r²SCAN gives CeMgZn2 (Fm-3m) a magnetic moment per formula unit of 0.91 μB.

r²SCAN predicts that InPtPdNi (F4̄3m) has a magnetic moment per formula unit of 0.00 μB.

r²SCAN gives Fe₂Li₁₄O₉ (P1) (remark: another spin order may be lower) a magnetic moment per formula unit of 8.0 μB.

HSE predicts that Ag₃NSeO₃ (R3c) has a magnetic moment per formula unit of 0.00 μB.

r2SCAN+rVV10 gives SnScBiO₅ (Pbam) a magnetic moment per formula unit of 0.00 μB.

GGA-PBE predicts that hexagonal lithium iodide has a magnetic moment per formula unit of 0.00 μB.

PBE+U predicts that NiNa₂F₄ (Pbam) (remark: other calculations of this phase find no net moment) has a magnetic moment per formula unit of 2.00 μB.

HSE predicts that elpasolite ScNaCs₂F₆ (Fm3̄m) has a magnetic moment per formula unit of 0.00 μB.